[optB88-vdW] WCu₅ intermetallic (No. 189), keeping the WNi₅ lattice: density of states within about 0.2 eV of the Fermi level = 0.333 states/eV per atom
[DFT (LDA)] L12 TiCo₃ (No. 221), (110) in-plane biaxial strain of +2.4%: density of states within about 0.2 eV of the Fermi level = 1.405 states/eV per atom, mean Fermi velocity = 2.137 10⁵ m/s, spin polarisation near the Fermi level = -52.42 %, largest spin moment on one atom = 1.007 μB
[HISS] HP-LaPdSn(101̄0), 13.1 Å thick film: density of states within about 0.2 eV of the Fermi level = 0.396 states/eV per atom
[optPBE-vdW] CrMn₂Ni intermetallic (No. 225), (001) in-plane biaxial strain of +1.2% (remark: doubtful): density of states within about 0.2 eV of the Fermi level = 1.176 states/eV per atom, mean Fermi velocity = 2.068 10⁵ m/s, spin polarisation near the Fermi level = -44.46 %, largest spin moment on one atom = 2.660 μB, energy relative to the unstrained cell = 0.451 meV/atom, mean in-plane stress, positive in tension = 0.868 GPa
[vdW-DF2] hafnium telluride Hf₃Te₂ (No. 139): density of states within about 0.2 eV of the Fermi level = 0.652 states/eV per atom
[DFT-PBEsol] LaNi2AsN (Cmcm), +3% shear strain between [001] and [010]: density of states within about 0.2 eV of the Fermi level = 0.699 states/eV per atom, energy relative to the unstrained cell = 3.025 meV/atom, shear stress = 2.264 GPa
[AM05] silver iridium bromide Ag₂IrBr₆ (No. 225): density of states within about 0.2 eV of the Fermi level = 0.687 states/eV per atom
[r2SCAN+SOC] manganese actinium oxide MnAc₂O₄ (No. 139): density of states within about 0.2 eV of the Fermi level = 0.136 states/eV per atom, largest spin moment on one atom = 4.170 μB, largest orbital moment on one atom, in size = 0.002 μB
[DFT-HSE06] TiV₂Mo intermetallic (No. 225): density of states within about 0.2 eV of the Fermi level = 1.401 states/eV per atom, mean Fermi velocity = 4.406 10⁵ m/s, elastic constant C11 = 268.7 GPa, elastic constant C12 = 163.0 GPa, elastic constant C44 = -13.45 GPa
[DFT-r2SCAN] Hf2MnCo3 (R-3m): density of states within about 0.2 eV of the Fermi level = 0.623 states/eV per atom, spin polarisation near the Fermi level = -23.67 %, largest spin moment on one atom = 2.856 μB
[MGGAC] NiAs-type BeTe: density of states within about 0.2 eV of the Fermi level = 0.088 states/eV per atom
[AM05] ordered La₃As₁.₅P₀.₅ (No. 8), under uniaxial strain of +1.5% in the [100] direction, other dimensions fixed: density of states within about 0.2 eV of the Fermi level = 0.881 states/eV per atom
[mBEEF] Mg₂Ga intermetallic (No. 189): density of states within about 0.2 eV of the Fermi level = 0.322 states/eV per atom
[DFT-PBEsol] cadmium tin selenide CdSn₄Se₅, slab cut parallel to the (001) plane, ~15 Å thick ({100} of the parent cubic lattice), outermost Se replaced by Te: density of states within about 0.2 eV of the Fermi level = 0.301 states/eV per atom
[vdW-DF-cx] PtHg4Cu3 (Pmmm): density of states within about 0.2 eV of the Fermi level = 0.285 states/eV per atom
[MS0] B₂NAs (No. 160), keeping the B₂NP lattice: density of states within about 0.2 eV of the Fermi level = 0.046 states/eV per atom
[WC] Nb₂VW intermetallic (No. 123): density of states within about 0.2 eV of the Fermi level = 1.209 states/eV per atom, mean Fermi velocity = 4.751 10⁵ m/s
[DFT-PBEsol] vanadium molybdenum silicide V₂MoSi (No. 40), (110) surface, 5.8 Å thick film: density of states within about 0.2 eV of the Fermi level = 1.219 states/eV per atom
[DFT-HSE06] Zr3RhAl3Ge2 (P-62m): density of states within about 0.2 eV of the Fermi level = 0.532 states/eV per atom
[r2SCAN+D3(BJ)+SOC] ordered Hf₀.₅Ti₀.₅Se₂ (No. 10): density of states within about 0.2 eV of the Fermi level = 0.118 states/eV per atom
[DFT (LDA)] YIrZn intermetallic (No. 63), (100) surface, 6.2 Å thick film: density of states within about 0.2 eV of the Fermi level = 0.483 states/eV per atom
[DFT-HSE06] HfTaCN (No. 51): density of states within about 0.2 eV of the Fermi level = 0.179 states/eV per atom
[DFT (LDA)] BaCo₃Cu₂ intermetallic (No. 191): density of states within about 0.2 eV of the Fermi level = 1.062 states/eV per atom, spin polarisation near the Fermi level = -72.52 %, largest spin moment on one atom = 1.313 μB
[DFT-PBEsol] SnZr3 (I4/mmm): density of states within about 0.2 eV of the Fermi level = 1.040 states/eV per atom, mean Fermi velocity = 3.227 10⁵ m/s, Drude plasma energy (mean over directions) = 4.000 eV, Drude plasma energy (in the basal plane) = 4.234 eV, Drude plasma energy (along c) = 3.484 eV, resistivity times mean free path, ρλ (mean over directions) = 12.31 10⁻¹⁶ Ω m²
[TASK] Ti₂Cr intermetallic (No. 139): density of states within about 0.2 eV of the Fermi level = 1.427 states/eV per atom, mean Fermi velocity = 2.780 10⁵ m/s
[DFT-PBEsol] TiNiPd₂ intermetallic (No. 123), under 3 GPa: density of states within about 0.2 eV of the Fermi level = 0.482 states/eV per atom, mean Fermi velocity = 2.143 10⁵ m/s
[DFT-PBEsol] CoPd₂ intermetallic (No. 12): density of states within about 0.2 eV of the Fermi level = 0.953 states/eV per atom, spin polarisation near the Fermi level = -71.04 %, largest spin moment on one atom = 2.030 μB
[DFT (LDA)] NbW₃ intermetallic (No. 123): density of states within about 0.2 eV of the Fermi level = 0.391 states/eV per atom, mean Fermi velocity = 8.074 10⁵ m/s, shear modulus (Hill average) = 133.7 GPa, Young's modulus (Hill average) = 349.1 GPa, energy relative to the Fm-3m structure = 9.62 meV/atom, Poisson's ratio (Hill average) = 0.306
[DFT-HSE06] PdNi₅ intermetallic (No. 187), (112̄0) surface, 5.1 Å thick film: density of states within about 0.2 eV of the Fermi level = 0.259 states/eV per atom, spin polarisation near the Fermi level = -5.51 %, largest spin moment on one atom = 1.193 μB
[mBEEF] Pd₅Sn intermetallic (No. 155): density of states within about 0.2 eV of the Fermi level = 0.615 states/eV per atom
[DFT-PBEsol] Ti4N2PSe (P-6m2): density of states within about 0.2 eV of the Fermi level = 0.371 states/eV per atom, shear modulus (Hill average) = 130.3 GPa, Young's modulus (Hill average) = 320.2 GPa, elastic constant C11 = 338.7 GPa, elastic constant C12 = 99.15 GPa, elastic constant C13 = 134.6 GPa
[r2SCAN+SOC] NbZnGa intermetallic (No. 129), (100) surface, 9.2 Å thick film: density of states within about 0.2 eV of the Fermi level = 0.543 states/eV per atom